Computed values

Q: What does r2SCAN give for AgInSnS₄ (Imma) (300 K)?
A: The cubic-to-harmonic force ratio in percent at classical thermal displacements is 19, the 4ph percentage of the scattering rate of heat-carrying modes is 10 and the wave-like tunneling share of κ_L in percent is 9.

Task: estimate the r2SCAN+U result for Ac3Al2VO9 (P-3m1).
Answer: nearest-neighbour Al–O distance 1.91 Å, nearest-neighbour V–O distance 2.01 Å and nearest-neighbour Ac–O distance 2.75 Å

Task: estimate the r2SCAN+rVV10 result for amorphous La₁₂.₂Al₂.₅Te₂₁.₁O₆₄.₂ (remark: a learned potential made the glass).
Answer: mass density 5.494 g/cm^3, E-modulus 46.738 GPa, mean coordination of the cations 5.014, average distance between bonded atoms 2.223 Å and formation energy relative to the pure elements -2.128 eV/atom

Q: What does r2SCAN with HSE06 band edges give for interstitial Al in Al2O3 (Pbcn) (in the growth that favours it most) (remark: further charges may be stable)?
A: The formation energy ΔE_f with the Fermi level at the center of the bandgap is 4.53 eV.